First-principles data

With r²SCAN, we obtain for As2CaGa2Si2 in R-3m a shear modulus of 52 GPa and a Young's modulus of 125 GPa.

Calculations on an AlGeLa3(121) slab in Pmc2_1 with r²SCAN yield a surface energy of 0.93 J/m².

With r²SCAN, we obtain for TiCr2Ni9 in P4/mmm a mean interband ε2 from 800 to 2500 nm of 49.

Calculations on HfK2O6Te in Fm-3m with B3PW91 yield a calculated smallest direct gap of 4.543 eV.